Simulation summary

compound, space group, theory, result
Ni2VTeSe2, P21/m, r2SCAN+rVV10, volume of the conventional unit cell (Z = 2) 234.1 Å³
InCu, P63/mmc, HSE, volume of the conventional unit cell 76.89 Å³; number of formula units Z 2
alpha-dysprosium sesquisulfide, -, r²SCAN, volume of the conventional unit cell (20 atoms) 429.0 Å³
WNb, P42/mmc, r2SCAN+SOC, volume of the conventional unit cell 137.1 Å³; number of atoms in the cell 8
Be8HfZr3, Fmmm, GGA-PBEsol, volume of the conventional unit cell (48 atoms) 634.6 Å³
Ir2Cu, I4/mcm, GGA-PBEsol, volume of the conventional unit cell 161.5 Å³; number of formula units Z 4
SnPtSSe3, P3m1, rVV10, volume of the conventional unit cell (6 atoms) 141.1 Å³; volume per atom 23.51 Å³
Mn2IrCo2CuAl2, I222, GGA-PBEsol, volume of the conventional unit cell (Z = 4) 386.9 Å³
cadmium germanium nitride, P3m1, GGA-PBEsol, volume of the conventional unit cell (4 atoms) 53.58 Å³; volume per atom 13.39 Å³
Tl2Ge2SiO5, C2, HSE, volume of the conventional unit cell 392.2 Å³; number of formula units Z 2
TaMo2SnSe6S2, P-6m2, PBE+D3(BJ), volume of the conventional unit cell 246.7 Å³; number of atoms in the cell 12
rock-salt mercury(II) telluride, -, MACE-MPA-0 (machine-learned potential), volume of the conventional unit cell (Z = 4) 235.8 Å³
TaRuPt4, F-43m, GGA-PBEsol, volume of the conventional unit cell (24 atoms) 379.6 Å³
HfZrMoNb2N5, Imm2, GGA-PBE, volume of the conventional unit cell 223.1 Å³; number of atoms in the cell 20
Ce3Pa17, P4/mmm, r²SCAN, volume of the conventional unit cell (20 atoms) 490.0 Å³
Mg2STe, P3m1, r²SCAN, volume of the conventional unit cell (4 atoms) 110.9 Å³
AcCo2Ge2, I4/mmm, r²SCAN, volume of the conventional unit cell 185.7 Å³; number of formula units Z 2
Zr4GeC2S, P-6m2, rMS-RPBEl, volume of the conventional unit cell (Z = 1) 128.5 Å³; volume per atom 16.07 Å³
CoFe, Cmmm, GGA-PBEsol, volume of the conventional unit cell 43.51 Å³; number of atoms in the cell 4
CsLa2CuSe4, Cmcm, r²SCAN, volume of the conventional unit cell 975.7 Å³; number of atoms in the cell 32; volume per atom 30.49 Å³
ordered SnSe0.75S0.25, Pm-3m, GGA-PBE, volume of the conventional unit cell (8 atoms) 216.3 Å³
Al3BP4, R3m, r²SCAN, volume of the conventional unit cell (hexagonal axes) 440.3 Å³; number of formula units Z 3
YSc2AlN4, Cm, PET-OMat-S (machine-learned potential), volume of the conventional unit cell (16 atoms) 187.8 Å³
Y15CuTi15WO56, R-3m, r²SCAN, "volume of the conventional unit cell (hexagonal axes, 264 atoms) 3097 Å³; volume per atom 11.73 Å³"